Simulation summary

At the r²SCAN+rVV10 level, C₄H₃BrClN₃ [P2₁/c] shows an abs(CQ) for Cl of 67.3 MHz and a highest-frequency Cl NQR line of 33.9 MHz.

At the r²SCAN level, HfTiSbAs [P-3m1] shows an abs(CQ) for Ti of 6.62 MHz, a highest-frequency Ti NQR line of 1.42 MHz, a Vzz at the Sb nucleus of -3.79 ×10²¹ V/m², a Sb-site field-gradient asymmetry parameter of 0.00, an abs(CQ) for Sb of 49.7 MHz and a highest-frequency Sb NQR line of 14.9 MHz.

At the r²SCAN level, La₂ScRh₃Sb₄ [P-4m2] shows an abs(CQ) for Sc of 2.72 MHz and a highest-frequency Sc NQR line of 0.582 MHz.

According to r²SCAN+rVV10, AuGeBi [C2] has an abs(CQ) for Bi of 132 MHz and a highest-frequency Bi NQR line of 21.8 MHz.

At the r²SCAN level, SrAs₂P [C2/m] shows an abs(CQ) for As of 236 MHz, a highest-frequency As NQR line of 124 MHz, a Vzz at the P nucleus of -8.76 ×10²¹ V/m² and a P-site field-gradient asymmetry parameter of 0.01.

According to r²SCAN, Nb₃VRu₂ [Cmmm] has an abs(CQ) for Ru of 38.0 MHz and a highest-frequency Ru NQR line of 11.4 MHz.

At the r²SCAN level, anatase titanium dioxide shows an abs(CQ) for O of 1.18 MHz and a highest-frequency O NQR line of 0.338 MHz.

At the r²SCAN+rVV10 level, NaTcH₂Cl₈ [C2/m] shows an abs(CQ) for Tc of 18.2 MHz, a highest-frequency Tc NQR line of 3.01 MHz, a Vzz at the H nucleus of 2.28 ×10²¹ V/m², a H-site field-gradient asymmetry parameter of 0.02, an abs(CQ) for H of 0.158 MHz and a highest-frequency H NQR line of 0.119 MHz.

According to r²SCAN+rVV10, Cu₂MnAlTe₄ [I-42m] has an abs(CQ) for Mn of 5.29 MHz, a highest-frequency Mn NQR line of 1.59 MHz, a Vzz at the Al nucleus of -0.15 ×10²¹ V/m², an Al-site field-gradient asymmetry parameter of 0.00, an abs(CQ) for Al of 0.544 MHz and a highest-frequency Al NQR line of 0.163 MHz.

According to r²SCAN, BaAlGeH [P3m1] has an abs(CQ) for Al of 2.96 MHz, a highest-frequency Al NQR line of 0.887 MHz, a Vzz at the Ge nucleus of -4.60 ×10²¹ V/m², a Ge-site field-gradient asymmetry parameter of 0.00, an abs(CQ) for Ge of 21.8 MHz and a highest-frequency Ge NQR line of 3.63 MHz.

According to r²SCAN+rVV10, C9H25IN3NaO [C2/m] has an abs(CQ) for O of 8.44 MHz, a highest-frequency O NQR line of 2.30 MHz, a Vzz at the I nucleus of -6.03 ×10²¹ V/m², an I-site field-gradient asymmetry parameter of 0.25, an abs(CQ) for I of 100 MHz and a highest-frequency I NQR line of 29.7 MHz.

At the r²SCAN level, ScZrPd2 [P4/mmm] shows an abs(CQ) for Pd of 3.11 MHz and a highest-frequency Pd NQR line of 0.933 MHz.